TiTa$_2$Mo (Immm) by PBEsol => volume of the unit cell 133.3 Å³, number of formula units Z 2
RbLaO$_2$ (R$\bar{3}$m) by PET-OMAD-S (machine-learned potential) => volume of the unit cell (hexagonal axes) 230.5 Å³, number of atoms in the cell 12
Ba$_3$InO (Pm$\bar{3}$m) by SevenNet-l3i5 (machine-learned potential) => volume of the unit cell 171.5 Å³, number of formula units Z 1, volume per atom 34.30 Å³
c-Si by LDA => volume of the unit cell 156.6 Å³, number of atoms in the cell 8
Bi3Te4 (R-3m) by r2SCAN+D3(BJ) => volume of the unit cell (hexagonal axes, Z = 3) 724.5 Å³
AgAu$_2$Sn (F$\bar{4}$3m) by PBE => volume of the unit cell (Z = 4) 317.1 Å³, volume per atom 19.82 Å³
Ca2Ge4Mg4Sm (Immm) by r2SCAN => volume of the unit cell (Z = 2) 488.8 Å³
Rh$_2$Ni$_2$Mg$_3$In (Fmmm) by r2SCAN+rVV10 => volume of the unit cell 462.7 Å³, number of atoms in the cell 32, volume per atom 14.46 Å³
VRuCoNi (Pmmm) by AM05 => volume of the unit cell 45.82 Å³, number of formula units Z 1, volume per atom 11.46 Å³
KFe$_2$Cr$_2$O$_7$ (P312) by r2SCAN+U => volume of the unit cell 154.0 Å³, number of formula units Z 1
Sr2TaVO6 (I4/m) by r2SCAN+U => volume of the unit cell 249.0 Å³, number of atoms in the cell 20
Fe$_{13}$Ge$_3$ (Pm$\bar{3}$m) by r2SCAN => volume of the unit cell (Z = 1) 192.6 Å³, volume per atom 12.04 Å³